DFT results

Crystal & Space group & Case & Method & Remark & Result \\
\hline
CsAuS & #63 & holes & HSE06 + SOC & - & Seebeck coefficient α for a doping density of 1e+18/cm³ at 600 K 636 μV K⁻¹; Seebeck coefficient α for a doping density of 1e+19/cm³ at 600 K 439 μV K⁻¹; Seebeck coefficient α for a doping density of 1e+20/cm³ at 600 K 249 μV K⁻¹; Seebeck coefficient α for a doping density of 1e+21/cm³ at 600 K 104 μV K⁻¹ \\
CaMoN3 & C2/m & electrons & r²SCAN + SOC & The undoped crystal's own electrons and holes change the coefficient by 10 μV/K or more up to 10¹⁹ per cm³ at 900 K, and the second set's often at heavier doping and lower temperature too. Those values hang on the gap, and on giving electrons and holes the same relaxation time. r2SCAN usually makes a gap too narrow. HSE06 gives these bands a gap of 1.73 eV & Seebeck coefficient α for a doping density of 1e+18/cm³ at 600 K -814 μV K⁻¹; Seebeck coefficient α for a doping density of 1e+19/cm³ at 600 K -617 μV K⁻¹; Seebeck coefficient α for a doping density of 1e+20/cm³ at 600 K -419 μV K⁻¹; Seebeck coefficient α for a doping density of 1e+21/cm³ at 600 K -222 μV K⁻¹ \\
BaAgBi & #194 & conduction-band electrons & r²SCAN + SOC & The undoped crystal's own electrons and holes change the coefficient by 10 μV/K or more up to 10¹⁹ per cm³ at 300 K, up to 10²⁰ at 600 K and up to 10²⁰ at 900 K, and the second set's often at heavier doping and lower temperature too. Those values hang on the overlap, and on giving electrons and holes the same relaxation time. r2SCAN can close a real gap & Seebeck coefficient α for a doping density of 1e+18/cm³ at 600 K -50 μV K⁻¹; Seebeck coefficient α for a doping density of 1e+19/cm³ at 600 K -79 μV K⁻¹; Seebeck coefficient α for a doping density of 1e+20/cm³ at 600 K -166 μV K⁻¹; Seebeck coefficient α for a doping density of 1e+21/cm³ at 600 K -70 μV K⁻¹ \\
wurtzite-derived Mg$_2$PN$_3$ & - & conduction-band electrons & r²SCAN + SOC & - & Seebeck coefficient α for a doping density of 1e+18/cm³ at 600 K -478 μV K⁻¹; Seebeck coefficient α for a doping density of 1e+19/cm³ at 600 K -285 μV K⁻¹; Seebeck coefficient α for a doping density of 1e+20/cm³ at 600 K -140 μV K⁻¹; Seebeck coefficient α for a doping density of 1e+21/cm³ at 600 K -89 μV K⁻¹ \\
NaLi$_2$BP$_2$O$_8$ & #2 & conduction-band electrons & HSE06 + SOC & - & Seebeck coefficient α for a doping density of 1e+18/cm³ at 600 K -512 μV K⁻¹; Seebeck coefficient α for a doping density of 1e+19/cm³ at 600 K -316 μV K⁻¹; Seebeck coefficient α for a doping density of 1e+20/cm³ at 600 K -137 μV K⁻¹ \\
BaSr$_2$ZrO$_5$ & #71 & holes & r²SCAN + SOC & - & Seebeck coefficient α for a doping density of 1e+18/cm³ at 600 K 823 μV K⁻¹; Seebeck coefficient α for a doping density of 1e+19/cm³ at 600 K 625 μV K⁻¹; Seebeck coefficient α for a doping density of 1e+20/cm³ at 600 K 427 μV K⁻¹; Seebeck coefficient α for a doping density of 1e+21/cm³ at 600 K 229 μV K⁻¹ \\
Ti$_3$TeO$_8$ & #1 & conduction-band electrons & HSE06 + SOC & - & Seebeck coefficient α for a doping density of 1e+18/cm³ at 600 K -788 μV K⁻¹; Seebeck coefficient α for a doping density of 1e+19/cm³ at 600 K -590 μV K⁻¹; Seebeck coefficient α for a doping density of 1e+20/cm³ at 600 K -391 μV K⁻¹; Seebeck coefficient α for a doping density of 1e+21/cm³ at 600 K -195 μV K⁻¹ \\
M'-terbium tantalate & - & holes & r²SCAN + SOC & - & Seebeck coefficient α for a doping density of 1e+18/cm³ at 600 K 721 μV K⁻¹; Seebeck coefficient α for a doping density of 1e+19/cm³ at 600 K 523 μV K⁻¹; Seebeck coefficient α for a doping density of 1e+20/cm³ at 600 K 329 μV K⁻¹; Seebeck coefficient α for a doping density of 1e+21/cm³ at 600 K 165 μV K⁻¹ \\
cadmium silicon phosphide & #122 & conduction-band electrons & HSE06 + SOC & - & Seebeck coefficient α for a doping density of 1e+18/cm³ at 600 K -462 μV K⁻¹; Seebeck coefficient α for a doping density of 1e+19/cm³ at 600 K -270 μV K⁻¹; Seebeck coefficient α for a doping density of 1e+20/cm³ at 600 K -128 μV K⁻¹ \\
Ag2HgGeSe2S2 & Fmm2 & holes & r²SCAN + SOC & The undoped crystal's own electrons and holes change the coefficient by 10 μV/K or more up to 10¹⁸ per cm³ at 300 K, up to 10¹⁹ at 600 K and up to 10²⁰ at 900 K, and the second set's often at heavier doping and lower temperature too. Those values, of which some even have their sign reversed, hang on the gap, and on giving electrons and holes the same relaxation time. r2SCAN usually makes a gap too narrow. HSE06 gives these bands a gap of 0.82 eV & Seebeck coefficient α for a doping density of 1e+18/cm³ at 600 K -99 μV K⁻¹; Seebeck coefficient α for a doping density of 1e+19/cm³ at 600 K 273 μV K⁻¹; Seebeck coefficient α for a doping density of 1e+20/cm³ at 600 K 304 μV K⁻¹; Seebeck coefficient α for a doping density of 1e+21/cm³ at 600 K 132 μV K⁻¹ \\
Ag2Ta4O11 & R-3c & holes & HSE06 + SOC & - & Seebeck coefficient α for a doping density of 1e+18/cm³ at 600 K 792 μV K⁻¹; Seebeck coefficient α for a doping density of 1e+19/cm³ at 600 K 594 μV K⁻¹; Seebeck coefficient α for a doping density of 1e+20/cm³ at 600 K 396 μV K⁻¹; Seebeck coefficient α for a doping density of 1e+21/cm³ at 600 K 200 μV K⁻¹ \\
Sr$_2$TiO$_3$F$_2$ & #129 & conduction-band electrons & HSE06 + SOC & - & Seebeck coefficient α for a doping density of 1e+18/cm³ at 600 K -608 μV K⁻¹; Seebeck coefficient α for a doping density of 1e+19/cm³ at 600 K -410 μV K⁻¹; Seebeck coefficient α for a doping density of 1e+20/cm³ at 600 K -212 μV K⁻¹; Seebeck coefficient α for a doping density of 1e+21/cm³ at 600 K -45 μV K⁻¹ \\
barium indate & #123 & holes & r²SCAN + SOC & The undoped crystal's own electrons and holes change the coefficient by 10 μV/K or more up to 10¹⁸ per cm³ at 600 K and up to 10¹⁹ at 900 K, and the second set's often at heavier doping and lower temperature too. Those values, of which some even have their sign reversed, hang on the gap, and on giving electrons and holes the same relaxation time. r2SCAN usually makes a gap too narrow. HSE06 gives these bands a gap of 1.45 eV & Seebeck coefficient α for a doping density of 1e+18/cm³ at 600 K 664 μV K⁻¹; Seebeck coefficient α for a doping density of 1e+19/cm³ at 600 K 478 μV K⁻¹; Seebeck coefficient α for a doping density of 1e+20/cm³ at 600 K 284 μV K⁻¹; Seebeck coefficient α for a doping density of 1e+21/cm³ at 600 K 122 μV K⁻¹ \\
Cs$_2$Hg$_3$Ge$_2$S$_8$ & #2 & holes & HSE06 + SOC & - & Seebeck coefficient α for a doping density of 1e+18/cm³ at 600 K 730 μV K⁻¹; Seebeck coefficient α for a doping density of 1e+19/cm³ at 600 K 532 μV K⁻¹; Seebeck coefficient α for a doping density of 1e+20/cm³ at 600 K 335 μV K⁻¹; Seebeck coefficient α for a doping density of 1e+21/cm³ at 600 K 146 μV K⁻¹ \\
lithium hypophosphite & #12 & conduction-band electrons & HSE06 + SOC & - & Seebeck coefficient α for a doping density of 1e+18/cm³ at 600 K -664 μV K⁻¹; Seebeck coefficient α for a doping density of 1e+19/cm³ at 600 K -467 μV K⁻¹; Seebeck coefficient α for a doping density of 1e+20/cm³ at 600 K -276 μV K⁻¹; Seebeck coefficient α for a doping density of 1e+21/cm³ at 600 K -114 μV K⁻¹ \\
K$_2$SrCdSb$_2$ & #26 & holes & r²SCAN + SOC & The undoped crystal's own electrons and holes change the coefficient by 10 μV/K or more up to 10¹⁸ per cm³ at 600 K and up to 10¹⁹ at 900 K, and the second set's often at heavier doping and lower temperature too. Those values hang on the gap, and on giving electrons and holes the same relaxation time. r2SCAN usually makes a gap too narrow. HSE06 gives these bands a gap of 0.73 eV & Seebeck coefficient α for a doping density of 1e+18/cm³ at 600 K 525 μV K⁻¹; Seebeck coefficient α for a doping density of 1e+19/cm³ at 600 K 344 μV K⁻¹; Seebeck coefficient α for a doping density of 1e+20/cm³ at 600 K 168 μV K⁻¹; Seebeck coefficient α for a doping density of 1e+21/cm³ at 600 K 47 μV K⁻¹ \\
Ca3SbAs & Pmmn & electrons & HSE06 + SOC & - & Seebeck coefficient α for a doping density of 1e+18/cm³ at 600 K -583 μV K⁻¹; Seebeck coefficient α for a doping density of 1e+19/cm³ at 600 K -390 μV K⁻¹; Seebeck coefficient α for a doping density of 1e+20/cm³ at 600 K -226 μV K⁻¹; Seebeck coefficient α for a doping density of 1e+21/cm³ at 600 K -93 μV K⁻¹ \\
ordered Hf$_{0.5}$Ti$_{0.5}$Se$_2$ & #10 & holes & r²SCAN + SOC & The undoped crystal's own electrons and holes change the coefficient by 10 μV/K or more up to 10¹⁹ per cm³ at 300 K, up to 10²⁰ at 600 K and up to 10²⁰ at 900 K, and the second set's often at heavier doping and lower temperature too. Those values hang on the overlap, and on giving electrons and holes the same relaxation time. r2SCAN can close a real gap. HSE06 gives these bands a gap of 0.27 eV & Seebeck coefficient α for a doping density of 1e+18/cm³ at 600 K 14 μV K⁻¹; Seebeck coefficient α for a doping density of 1e+19/cm³ at 600 K 21 μV K⁻¹; Seebeck coefficient α for a doping density of 1e+20/cm³ at 600 K 72 μV K⁻¹; Seebeck coefficient α for a doping density of 1e+21/cm³ at 600 K 55 μV K⁻¹ \\
LiC5H3O2N4·2H2O & P1 & holes & HSE06 + SOC & The holes are so heavy that they may hop rather than move in bands, which the calculation assumes & Seebeck coefficient α for a doping density of 1e+18/cm³ at 600 K 774 μV K⁻¹; Seebeck coefficient α for a doping density of 1e+19/cm³ at 600 K 575 μV K⁻¹; Seebeck coefficient α for a doping density of 1e+20/cm³ at 600 K 377 μV K⁻¹; Seebeck coefficient α for a doping density of 1e+21/cm³ at 600 K 176 μV K⁻¹ \\
NaGaGe$_2$O$_6$ clinopyroxene & - & conduction-band electrons & HSE06 + SOC & - & Seebeck coefficient α for a doping density of 1e+18/cm³ at 600 K -446 μV K⁻¹; Seebeck coefficient α for a doping density of 1e+19/cm³ at 600 K -252 μV K⁻¹; Seebeck coefficient α for a doping density of 1e+20/cm³ at 600 K -92 μV K⁻¹ \\
rubidium metavanadate & #57 & holes & r²SCAN + SOC & The holes are so heavy that they may hop rather than move in bands, which the calculation assumes & Seebeck coefficient α for a doping density of 1e+18/cm³ at 600 K 850 μV K⁻¹; Seebeck coefficient α for a doping density of 1e+19/cm³ at 600 K 652 μV K⁻¹; Seebeck coefficient α for a doping density of 1e+20/cm³ at 600 K 453 μV K⁻¹; Seebeck coefficient α for a doping density of 1e+21/cm³ at 600 K 255 μV K⁻¹ \\
WMo$_2$Se$_2$S$_4$ & #156 & holes & HSE06 + SOC & - & Seebeck coefficient α for a doping density of 1e+18/cm³ at 600 K 593 μV K⁻¹; Seebeck coefficient α for a doping density of 1e+19/cm³ at 600 K 396 μV K⁻¹; Seebeck coefficient α for a doping density of 1e+20/cm³ at 600 K 206 μV K⁻¹; Seebeck coefficient α for a doping density of 1e+21/cm³ at 600 K 79 μV K⁻¹ \\
ordered Mg$_{0.5}$Hg$_{0.5}$Se & #156 & conduction-band electrons & HSE06 + SOC & - & Seebeck coefficient α for a doping density of 1e+18/cm³ at 600 K -301 μV K⁻¹; Seebeck coefficient α for a doping density of 1e+19/cm³ at 600 K -130 μV K⁻¹ \\
In$_2$BP$_3$O$_{12}$ & #176 & conduction-band electrons & HSE06 + SOC & - & Seebeck coefficient α for a doping density of 1e+18/cm³ at 600 K -509 μV K⁻¹; Seebeck coefficient α for a doping density of 1e+19/cm³ at 600 K -313 μV K⁻¹; Seebeck coefficient α for a doping density of 1e+20/cm³ at 600 K -136 μV K⁻¹ \\